First-principles data

1. ScTi2Al (Cmcm): r²SCAN total magnetic moment per atom 0.00 μB/atom